{"formula": "Cr2 Se4 Zn1", "sg": "Fd-3m", "case": "on the r2SCAN structure", "xc": "r²SCAN with independent particles and HSE06's gap, where absorption reaches 1 per μm", "remark": "by direct transitions alone, 0.78 eV above the indirect gap", "calculated optical bandgap [eV]": 1.96, "observed": "optical gap 1.28 eV (spinel, optical measurement)"}
{"formula": "cadmoselite (CdSe)", "case": "on the r2SCAN+rVV10 structure", "xc": "r²SCAN+rVV10 with independent particles and G0W0's gap, where absorption reaches 1 per μm", "calculated optical bandgap [eV]": 1.85, "observed": "band gap 1.7 eV (300 K)"}